Calculations on Na2 Pt1 Se2 [Cmc2_1] with LDA yield a formation energy per atom of -0.80 eV atom⁻¹. With r2SCAN, we obtain for C1 Ni1 Ti2 [Cmcm] a formation energy per atom of -0.65 eV atom⁻¹. With r2SCAN, we obtain for Ni1 Si2 Ti2 [Immm] a formation energy per atom of -0.79 eV atom⁻¹. Calculations on Ag3 Br2 Cl4 [C2/m] with r2SCAN+rVV10 yield a formation energy per atom of -0.42 eV atom⁻¹. Calculations on Mg8Sn2Si [C2/m] with r2SCAN yield a formation energy per atom of -0.05 eV atom⁻¹. Calculations on Ag2 Sb1 [C2/m] with r2SCAN yield a formation energy per atom of 0.10 eV atom⁻¹. Calculations on ordered SrMgZn0.5Hg1.5Si2 [Cm] (ordered Cm structure with 50% unlike-atom pairs) with PET-OMAD-S (machine-learned potential) yield a formation energy per atom of -0.23 eV atom⁻¹. With PET-OMat-S (machine-learned potential), we obtain for Co1 Ge2 Ni3 [P4mm] a formation energy per atom of -0.21 eV atom⁻¹. Calculations on Al1 Au1 Cu1 Mg1 [F-43m] with r2SCAN yield a formation energy per atom of -0.35 eV atom⁻¹. With r2SCAN, we obtain for samarium cobaltite perovskite a formation energy per atom of -2.56 eV atom⁻¹. Calculations on a 2D sheet of S1 Te1 Ti1 [P2/m] (layer number N = 1) with HSE06+D3(BJ) (remark: doubtful: it includes the strain energy of another functional's geometry) yield a formation energy per atom of -1.02 eV atom⁻¹. Calculations on Lu1 Pt5 [P6/mmm] with WC (remark: doubtful: it includes the strain energy of another functional's geometry) yield a formation energy per atom of -0.58 eV atom⁻¹. Calculations on HfZrNi10 [Pmmm] with r2SCAN yield a formation energy per atom of -0.27 eV atom⁻¹. With r2SCAN, we obtain for ordered Mg0.2Cd0.8O [I4/mmm] a formation energy per atom of -1.54 eV atom⁻¹. Calculations on CsUVBr6 [P312] with r2SCAN+U+rVV10 yield a formation energy per atom of -1.60 eV atom⁻¹. With r2SCAN, we obtain for C1 Mn2 [P-31m] a formation energy per atom of -0.04 eV atom⁻¹.